Simulation summary

| crystal | symmetry | case | theory | highest power factor over relaxation time (300 K) [×10¹⁰ W/(m K² s)] | highest power factor over relaxation time (600 K) [×10¹⁰ W/(m K² s)] | highest power factor over relaxation time (900 K) [×10¹⁰ W/(m K² s)] |
|---|---|---|---|---|---|---|
| ordered BaTe₀.₂₅Se₀.₇₅ | Pmmm | mobile holes (h⁺) | r2SCAN + spin-orbit coupling | 10 | 28 | 42 |